Simulation summary

NbCrMo<sub>4</sub> (Cmmm, no. 65) | SevenNet-0 (machine-learned potential) | formation energy per atom: 0.0 eV atom⁻¹
Zr2Co3Si (P63/mmc) | r2SCAN | formation energy per atom: -0.5 eV atom⁻¹
LaZnO<sub>2</sub> (Amm2, no. 38) | r2SCAN | formation energy per atom: -2.6 eV atom⁻¹
Ag<sub>2</sub>Bi<sub>4</sub>WO<sub>10</sub> (Pc, no. 7) | optB86b-vdW | formation energy per atom: -1.4 eV atom⁻¹
Tl<sub>2</sub>BiP<sub>2</sub>S<sub>7</sub> (C2/c, no. 15) | r2SCAN+rVV10, corrected for spin-orbit coupling | formation energy per atom: -0.4 eV atom⁻¹
Zr<sub>3</sub>Ti<sub>6</sub>CN<sub>2</sub> (C2/m, no. 12) | LDA | formation energy per atom: -1.0 eV atom⁻¹
Cs<sub>2</sub>SrCdBi<sub>2</sub> (P-4m2, no. 115) | HSE06 | formation energy per atom: -0.6 eV atom⁻¹
Y<sub>2</sub>PtPd (Fm-3m, no. 225) | r2SCAN | formation energy per atom: -1.1 eV atom⁻¹
defect chalcopyrite zinc gallium selenide (I-4, no. 82) | PBE+D3 | formation energy per atom: -0.6 eV atom⁻¹
ScWN3 (P21/m) | r2SCAN | formation energy per atom: -1.1 eV atom⁻¹